Compound; Space group; Theory; Remark; Result
FeMo2Ta3; P4/mmm; DFT (r2SCAN); other calculations of this phase find no net moment; total magnetic moment 0.97 μB per formula unit
NbNiP2; P63/mmc; DFT (r2SCAN); -; magnetic moment per formula unit 0.00 μB
LiSrTe2; P4/nmm; DFT (PBE); -; magnetic moment per formula unit 0.00 μB
AlCoFeV; F-43m; DFT (PBEsol); other calculations of this phase find no net moment; net magnetic moment 0.94 μB per formula unit
PdNi6Al; P4/mmm; DFT (PBE); -; total spin moment 2.14 μB per formula unit
Au6Tl4Se5; P-62c; DFT (r2SCAN); -; magnetic moment per formula unit 0.00 μB
Sn6NiCa2; Fm-3m; DFT (r2SCAN); -; magnetic moment per formula unit 0.00 μB
AlMn3B4; Pmmm; DFT (PBEsol); other calculations of this phase find no net moment; total spin moment per formula unit 2.11 μB
Li2AgSb; F-43m; r2SCAN+rVV10; -; net moment 0.00 μB per formula unit
Cs6Te2S; P42/mnm; DFT (PBE); -; magnetic moment 0.00 μB/formula unit
geikielite (TiMgO3); -; DFT (PBEsol); -; magnetic moment 0.00 μB/formula unit
NiZnLa2O6; P21/c; HSEsol; -; magnetic moment 0.00 μB per formula unit